First-principles data

We ran r2SCAN on Gd₂Co₂GaC (space group No. 71) and found that its conventional cell volume (Z = 2) is 206.8 Å³.
When Sr₃SSe₂ (space group No. 71) is calculated with r2SCAN, the conventional cell volume (Z = 2) is 357.1 Å³.